First-principles data

r2SCAN+D3 run on monoclinic KNH2 (space group P21/m) finished: volume of the conventional unit cell (Z = 2) = 101.3 Å³, volume per atom = 12.66 Å³
DFT (PBEsol) run on monoclinic Li2CO3 (space group C2/m) finished: volume of the conventional unit cell = 212.9 Å³, number of atoms in the cell = 24, volume per atom = 8.870 Å³
rev-vdW-DF2 run on orthorhombic PbH3F (space group Pnma) finished: volume of the conventional unit cell = 323.0 Å³, number of formula units Z = 4
DFT (PBEsol) run on monoclinic LaY5P2As4 (space group C2/m) finished: volume of the conventional unit cell (24 atoms) = 574.5 Å³, volume per atom = 23.94 Å³
r2SCAN+D4 run on SeBr3Cl (space group I-43m) finished: volume of the conventional unit cell = 1210 Å³, number of atoms in the cell = 40
DFT (r2SCAN) run on orthorhombic FeTaO4 (space group Cmm2) (remark: not the ground state) finished: volume of the conventional unit cell = 402.2 Å³, number of atoms in the cell = 36, volume per atom = 11.17 Å³
DFT (PBE) run on monoclinic Sn2Pb3Si3 (space group Pm) (remark: doubtful: it relaxed to a cell whose proportions differ from the given one's by over 8%) finished: volume of the conventional unit cell = 253.1 Å³, number of formula units Z = 1, volume per atom = 31.63 Å³
r2SCAN+rVV10 run on 1T-LiTiS2 (space group P-3m1) finished: volume of the conventional unit cell = 63.60 Å³, number of formula units Z = 1, volume per atom = 15.90 Å³
DFT (PBEsol) run on hexagonal La5Ge3 (space group P63/mcm) finished: volume of the conventional unit cell (16 atoms) = 465.9 Å³
DFT (PBEsol) run on trigonal SnSi7 (space group P3m1) finished: volume of the conventional unit cell = 172.9 Å³, number of formula units Z = 1
r2SCAN+rVV10 run on tetragonal Pr2O2Te (space group I4/mmm) finished: volume of the conventional unit cell (Z = 2) = 216.1 Å³
hybrid DFT (HSE06) run on NaTlS (space group P3m1) finished: volume of the conventional unit cell (Z = 1) = 85.19 Å³